First-principles data

## Mg2HfZrN4 [P2/m]
PET-OMAD-S+D3(BJ) (machine-learned potential) results
lowest optical-branch frequency at the BZ center (negative for an imaginary mode): 116.2 cm^-1

## ordered GeS0.5Se1.5 [Cm, No. 8]
HSE06+D3(BJ) results
lowest optical-branch frequency at the BZ center (negative for an imaginary mode): 66.03 cm^-1